Simulation summary

crystal & space group & theory & clean-limit coherence length [nm] & λ⟨ω²⟩ (r2SCAN, with any SOC correction) [meV²] & logarithmic moment ω_log of the Eliashberg spectral function at the r2SCAN level, after any spin-orbit correction [meV] \\
\hline
trigonal Sc3SbTe2 & P-3m1, #164 & Eliashberg theory (on r2SCAN's linear response, with PBEsol's spin-orbit correction) & 484 & 119 & 12.4 \\